Simulation summary

When orthorhombic La6In2SnGe (F222) is calculated with SevenNet-0 (machine-learned potential), the volume of the unit cell is 1281 Å³ and the number of formula units Z is 4. When tetragonal Rb2HfIBr5 (I4mm) is calculated with r2SCAN+D3(BJ), the unit cell volume is 629.2 Å³ and the number of formula units Z is 2. When Ni2CuAl5 (Pm) is calculated with GGA-PBE, the conventional cell volume is 109.3 Å³ and the number of formula units Z is 1. We ran rigid-ion Morse (force field) on BaSrTi2O6 (R3m) (remark: doubtful) and found that its unit-cell volume (hexagonal axes) is 373.9 Å³ and its number of atoms in the cell is 30. When Ti6Ga2BC (C2/m) is calculated with PET-OMAD-S (machine-learned potential), the unit cell volume is 282.3 Å³ and the number of formula units Z is 2. We ran r2SCAN+D4 on orthorhombic LiCl·H2O (Pmma) and found that its cell volume V is 110.0 Å³, its number of atoms in the cell is 10 and its volume per atom is 11.00 Å³. When rhombohedral chromium diboride (R-3m) is calculated with HSE, the unit-cell volume (hexagonal axes, Z = 6) is 136.4 Å³. We ran LDA on triclinic Bi3SbS4Br4 (P1) and found that its cell volume (Z = 1) is 312.8 Å³. We ran r²SCAN on Cs4K4TeSe3 (I4mm) and found that its unit cell volume is 1010 Å³, its number of atoms in the cell is 24 and its volume per atom is 42.06 Å³. When tetragonal Mg5RhZn (P4/mmm) is calculated with AM05, the unit cell volume is 137.3 Å³ and the number of atoms in the cell is 7. We ran r²SCAN on orthorhombic KNaMnO2 (Cccm) and found that its volume of the unit cell is 609.2 Å³, its number of formula units Z is 8 and its volume per atom is 15.23 Å³. We ran r2SCAN+SOC on tetragonal TiZn2Al (P4/mmm) and found that its volume of the conventional unit cell (Z = 1) is 58.98 Å³.